B2 TiAu (Pm-3m), at 2.5 GPa / HSE / computed band-gap energy 0.00 eV
Fr2Ti2O5 (C2/m), evaluated at temperature T = 300 K / r2SCAN+U / lattice thermal conductivity 2.6 W/(m·K) / isotopically pure lattice thermal conductivity 2.7 W/(m·K) / lattice thermal conductivity at a grain size of 100 nm 2.1 W/(m·K) / lattice heat diffusivity 1.5 mm²/s / constant-volume volumetric heat capacity ρc_v 1.77 MJ/(m³ K) / heat-capacity-weighted anharmonic phonon linewidth as a percentage of frequency 2.7
InTiSbO6 (P-31c) / r²SCAN / B/G 2.19 / longitudinal speed of sound 6.88 km s⁻¹ / S-wave velocity VS 3.67 km s⁻¹ / average speed of sound 4.10 km s⁻¹ / TD 537 K / glass limit of κ_lat 1.5 W/(m·K)
CGeSi6 (Cm) / GGA-PBEsol (remark: without LO-TO splitting) / highest-frequency Γ mode without LO–TO splitting 728 cm-1